{"compound": "LuRhPd₂", "space_group": "P4/mmm, tetragonal", "method": "DFT-r2SCAN", "unit-cell volume (4 atoms) [Å³]": 65.16}
{"compound": "LuPtCu₄", "space_group": "F-43m, cubic", "method": "DFT (LDA)", "unit cell volume (24 atoms) [Å³]": 316.9, "volume per atom [Å³]": 13.20}